DFT results

RbAg2VO4 (space group I-42m); r²SCAN; E_f: -1.63 eV/atom
FeMnW (space group Imma); r²SCAN; tungsten 5d occupation number per atom: 5.1; band center ε_5d − EF of occupied W states: -2.69 eV; manganese 3d occupation number per atom: 5.8; band center ε_3d − EF of occupied Mn states: -2.59 eV; iron 3d occupation number per atom: 6.8; band center ε_3d − EF of occupied Fe states: -2.75 eV
Zn2ScY3 (space group Pmc21); r²SCAN; 11 component of the elastic stiffness tensor in Voigt notation: 102 GPa; 12 component of the elastic stiffness tensor in Voigt notation: 31.2 GPa; 13 component of the elastic stiffness tensor in Voigt notation: 40.4 GPa; 22 component of the elastic stiffness tensor in Voigt notation: 103 GPa; 23 component of the elastic stiffness tensor in Voigt notation: 41.8 GPa; 33 component of the elastic stiffness tensor in Voigt notation: 86.1 GPa
PtPdRhRu (space group P4mm); r²SCAN; V/N: 14.3 A^3/atom
BaSrAt4 (space group P-3m1), 2 + 2 superlattice; rev-vdW-DF2; E_f: -1.71 eV/atom
(001) Y2CaSe2S2 surface (space group P2/m), a half layer of Ca termination above Se, from the bulk band edges; HSE; surface ionization energy: 3.99 eV
ScZr2Sb (space group Cmcm); r²SCAN; Vzz at the Sc nucleus: -3.27 ×10²¹ V/m²; (Vxx − Vyy)/Vzz at the Sc site: 0.03; magnitude of the Sc quadrupole coupling constant: 17.4 MHz; highest Sc NQR frequency: 3.73 MHz; Vzz at the Sb nucleus: -2.20 ×10²¹ V/m²; (Vxx − Vyy)/Vzz at the Sb site: 0.17
ZnMg2Y3 (space group P4/mmm); r²SCAN; Vzz at the Mg nucleus: 0.01 ×10²¹ V/m²; Vzz at the Zn nucleus: -0.58 ×10²¹ V/m²; (Vxx − Vyy)/Vzz at the Zn site: 0.00; magnitude of the Zn quadrupole coupling constant: 1.72 MHz; highest Zn NQR frequency: 0.517 MHz
Mg2RuGe2 (space group C2/m); r²SCAN; average atomic basin volume of magnesium from Bader analysis: 6.7 Å3; average atomic basin volume of ruthenium from Bader analysis: 24.0 Å3; average atomic basin volume of germanium from Bader analysis: 26.0 Å3
AlNiAgTi (space group F-43m); HSE12s; DOS near EF (about ±0.2 eV): 0.390 states/eV per atom; average electron speed at the Fermi level: 4.992 10⁵ m/s
WLuO4 (space group P2/c); GGA-PBEsol; DOS near EF (about ±0.4 eV): 0.429 states/eV per atom
Cu4Ni2Ca (space group I4/mmm); MACE-MPA-0 (machine-learned potential); lowest zone-centre optic mode frequency (negative when imaginary): 102.9 cm⁻¹
P63/mcm Ti5Si3(10-10) on Pm-3m BaSnO3(110); r²SCAN+rVV10 (remark: this method failed a lab check: work of separation); work of separation: 4.54 J/m2
BiAs7O12 (space group P1); HSE06+D3(BJ); computed Eg (direct): 3.646 eV
C18H15N3O4 (space group P-1); r²SCAN+rVV10; nitrogen 2p occupation number per atom: 3.1; occupied N 2p band centre relative to the VBM: -4.78 eV
BeNa2PH (space group P21/m); r²SCAN; average atomic basin volume of sodium from Bader analysis: 9.8 Å3; average atomic basin volume of beryllium from Bader analysis: 2.8 Å3; average atomic basin volume of phosphorus from Bader analysis: 43.5 Å3; average atomic basin volume of hydrogen from Bader analysis: 16.1 Å3
PuAgNaCl5 (space group C2/c); r²SCAN+rVV10; NN Ag–Cl separation: 2.56 Å; NN Na–Cl separation: 2.65 Å; NN Pu–Cl separation: 2.69 Å
NpMnI6 (space group P-31m); r²SCAN+U+rVV10; V/N: 40.6 A^3/atom
C3BrN (space group P21/m); PET-MAD-S 1.6+D3(BJ) (machine-learned potential) (remark: without LO-TO splitting); highest-frequency Γ mode without LO–TO splitting: 2299 cm⁻¹
(010) Sr3As4 surface (space group Fdd2); r²SCAN+rVV10; surface ionization energy: 3.52 eV
Ni7YO12 (space group Im-3); r²SCAN+U; DOS at the Fermi level: 0.15 per eV per atom
Sr4SbNTe (space group Cmcm), holes; r²SCAN+SOC (remark: The undoped crystal's own electrons and holes change the coefficient by 10 μV/K or more up to 10¹⁹ per cm³ at 900 K, and the second set's often at heavier doping and lower temperature too. Those values hang on the gap, and on giving electrons and holes the same relaxation time. r2SCAN usually makes a gap too narrow. HSE06 gives these bands a gap of 1.09 eV); largest ratio of power factor to scattering time at 300 K with a thermopower of at least 100 μV/K in magnitude: 7.0 ×10¹⁰ W/(m K² s)
BaAl4O7 (space group Pnma), C on O's site, site 8d at 0.19 0.53 0.15; HSE; (+4/+2) defect level above the top of the valence band: 2.88 eV; (+4/+2) defect level below the bottom of the conduction band: 3.15 eV; (-1/-2) defect level above the top of the valence band: 4.12 eV; (-1/-2) defect level below the bottom of the conduction band: 1.91 eV
Co2CrTi3 (space group Cmmm); r²SCAN; d(log moment)/d(log volume): 3.27; bulk modulus: 133 GPa
Ni7Cu5 (space group Pmm2); r²SCAN (remark: the magnetic order is undecided); total magnetic moment per atom: 0.00 μB per atom
Cs4GeP4S12 (space group C2/c); r²SCAN+rVV10; 11 component of the elastic stiffness tensor in Voigt notation: 21.4 GPa; 12 component of the elastic stiffness tensor in Voigt notation: 9.6 GPa; 13 component of the elastic stiffness tensor in Voigt notation: 5.8 GPa; 22 component of the elastic stiffness tensor in Voigt notation: 16.6 GPa; 23 component of the elastic stiffness tensor in Voigt notation: 9.4 GPa; 33 component of the elastic stiffness tensor in Voigt notation: 29.6 GPa
P63/mmc Na3As(0001) on F-43m InP(111)B; r²SCAN+rVV10 with HSE06 band edges; valence-band edge of the film above that of the substrate: 0.793 eV; conduction-band edge of the film above that of the substrate: 0.128 eV
Y3AgGa (space group Cmcm); r²SCAN; number of electrons outside the atoms per formula unit: 0.24
P-3m1 SrMg2Bi2(10-11)/I-42d SiO2(101) interface; r²SCAN+rVV10; smallest cross-interface atomic separation: 1.96 Å
RhMnO4 (space group I41md); HSE; maximum absolute local magnetic moment on Rh (atomic-sphere integration): 0.49 μ_B; maximum absolute local magnetic moment on O (atomic-sphere integration): 0.15 μ_B
CrCuO2 (space group P63/mmc), at T = 600 K; r²SCAN+U; cubic-to-harmonic force ratio in percent at classical thermal displacements: 23; four-phonon percentage of the total scattering rate of heat-carrying phonons: 22; tunnelling contribution as a percentage of thermal conductivity: 1
4H-SiC, sulfur-gallium pair (S_C–Ga_Si); HSE; Eb (energy cost of separating the pair) for EF at the VBM: 1.15 eV; Eb (energy cost of separating the pair) for EF at midgap: 1.38 eV; Eb (energy cost of separating the pair) for EF at the CBM: 0.60 eV; Eb (energy cost of separating the pair) for neutral pair from neutral constituents: 3.52 eV